1. Ti3NbB4 (R-3m): PBEsol energy of formation -0.43 eV per atom
2. LaMn2 (P4/nmm): r²SCAN+rVV10 energy of formation 0.13 eV per atom
3. Zn7BeSe8 (F-43m): r²SCAN+rVV10 energy of formation -0.83 eV per atom
4. LaBiSnO6 (P2/c): r²SCAN+rVV10 energy of formation -2.13 eV per atom
5. BaFe2Si2 (I4/mmm): LDA (remark: doubtful: it includes the strain energy of another functional's geometry) energy of formation -0.40 eV per atom
6. Ca4SeSF4 (C2/m): r2SCAN energy of formation -3.46 eV per atom
7. SrGe2 (P-3m1): optB88-vdW energy of formation -0.58 eV per atom
8. NaFe3O5 (Pnnm): r²SCAN+U energy of formation -1.73 eV per atom
9. SrAg2Sn2 (C2/m): r2SCAN energy of formation -0.38 eV per atom
10. Fr5HBr4 (I4/m): r2SCAN energy of formation -1.66 eV per atom
11. TaCo3 (P63/mmc): BEEF-vdW energy of formation -0.19 eV per atom
12. Ca2PdRh (Fm-3m): PBEsol energy of formation -0.41 eV per atom
13. In2Al4AsPSb4 (Cm): r2SCAN energy of formation -0.27 eV per atom
14. Al2RhO5 (P4/mmm): r2SCAN energy of formation -2.14 eV per atom
15. CoTe (cobalt monotelluride) (R3m): r2SCAN energy of formation 0.03 eV per atom [measured: CoTe (P63/mmc): formation enthalpy -38 kJ/mol (298 K)]
16. ZnTi2GeS6 (Pm): r²SCAN+rVV10 energy of formation -1.13 eV per atom
17. Ga2S3 (R-3c): r2SCAN energy of formation -0.63 eV per atom [measured: Ga2S3 (Cc): formation enthalpy -516.3 kJ/mol, or -1.07 eV/atom (298 K)]
18. TaBr4Cl (P-1): HSE06 energy of formation -1.14 eV per atom
19. La2MgN (R3m): r²SCAN+rVV10 energy of formation -0.77 eV per atom
20. Tm2ZnS4 (Pnma): r2SCAN energy of formation -1.99 eV per atom
21. CdZnNi2F8 (Cmmm): r²SCAN+U energy of formation -2.40 eV per atom
22. CaMg3Ni2H8 (P-1): r2SCAN energy of formation -0.36 eV per atom
23. RbNaPbF6 (P312): r2SCAN energy of formation -2.59 eV per atom
24. Fr2ZnF5 (P4/mmm): r2SCAN energy of formation -2.50 eV per atom